Within r2SCAN meta-GGA, Li2FeAuAs2 in #115 is found to have a cell volume V of 103.7 Å³, a number of formula units Z of 1 and a volume per atom of 17.28 Å³. Within r2SCAN meta-GGA, Li2LaAlO4 in #121 is found to have a unit cell volume (Z = 2) of 179.8 Å³. Within rev-vdW-DF2, BN in P-6m2 is found to have a conventional cell volume (Z = 2) of 35.65 Å³ and a volume per atom of 8.912 Å³. Within WC, marcasite-type iron diselenide is found to have a unit cell volume (6 atoms) of 98.16 Å³ and a volume per atom of 16.36 Å³. Al4AsP3S8Se8 in #5 was studied in DFT (PBEsol), where its unit cell volume (Z = 2) equals 1155 Å³. Hg2Zn2(SO4)3 in #15 was studied in r2SCAN meta-GGA, where its volume of the conventional unit cell equals 1041 Å³, its number of formula units Z equals 4 and its volume per atom equals 13.70 Å³. Within rev-vdW-DF2, SnGeO3 in R-3 is found to have a unit cell volume (hexagonal axes) of 457.2 Å³ and a number of atoms in the cell of 30. Sn2Te2S in #12 was studied in r2SCAN+rVV10, where its unit cell volume equals 287.3 Å³ and its number of formula units Z equals 2.